r²SCAN run on GaN, complex of beryllium in an interstitial position and arsenic incorporated on the nitrogen sublattice finished: binding energy (positive if they attract) (As_N(0) + Be_i(+2) → As_N–Be_i(+2)) = 0.09 eV
r2SCAN+rVV10 run on BiCdCs in P4/nmm finished: field gradient Vzz (Bi) = -4.85 ×10²¹ V/m², field gradient's asymmetry (Bi) = 0.00, quadrupole coupling size (Bi) = 49.5 MHz, highest NQR line (Bi) = 8.26 MHz